{"formula": "ScTiSi", "sg": "#189", "xc": "r²SCAN", "total magnetic moment [μB per formula unit]": 1.07}
{"formula": "RbNbB2O6", "sg": "Pc", "xc": "r²SCAN", "net magnetisation per formula unit [μ_B]": 0.00}
{"formula": "Li₂MnSnO₄", "sg": "#119", "xc": "r²SCAN+U", "magnetic moment [μB per formula unit]": 0.00}
{"formula": "MnPdAs", "sg": "F-43m", "xc": "r²SCAN+rVV10", "total magnetic moment per formula unit [μB]": 4.16}
{"formula": "PtSe2", "sg": "P21/c", "xc": "r²SCAN+D4", "total magnetic moment [μB per formula unit]": 0.00}
{"formula": "Rb₂AgFe₃F₁₂", "sg": "#12", "xc": "PBE+U", "remark": "another spin order may be lower", "net magnetisation per formula unit [μ_B]": 5.00}
{"formula": "MnSn2F6", "sg": "C2/c", "xc": "r²SCAN+U+rVV10", "magnetic moment per formula unit [μB]": 5.00}
{"formula": "NpB₂C", "sg": "#166", "xc": "PBEsol+SOC", "remark": "doubtful; other calculations of this phase find no net moment", "magnetic moment [μB/formula unit]": 2.16}
{"formula": "Mn₂Ni₃Ge", "sg": "#194", "xc": "HSE06", "remark": "other calculations of this phase find no net moment", "total spin moment [μB per formula unit]": 9.55}
{"formula": "Bi₂MnCl₈", "sg": "#12", "xc": "r²SCAN+U+rVV10", "total magnetic moment [μB/formula unit]": 5.00}
{"formula": "ZrSnO₄", "sg": "#29", "xc": "r²SCAN", "total spin moment [μB/formula unit]": 0.00}
{"formula": "D022 VPt3", "sg": "I4/mmm", "xc": "WC", "magnetic moment [μB per formula unit]": 0.43}
{"formula": "TaRuCoAl", "sg": "#47", "xc": "HSE06", "remark": "another spin order may be lower", "total magnetic moment [μB per formula unit]": 1.08}
{"formula": "Sc2InGa", "sg": "Fm-3m", "xc": "r²SCAN", "total magnetic moment [μB per formula unit]": 0.00}
{"formula": "Sr₂CeNpS₆", "sg": "#14", "xc": "r²SCAN+rVV10", "net magnetisation per formula unit [μ_B]": 3.0}
{"formula": "Ba₂CrN₃", "sg": "#64", "xc": "r²SCAN", "magnetic moment [μB/formula unit]": 0.00}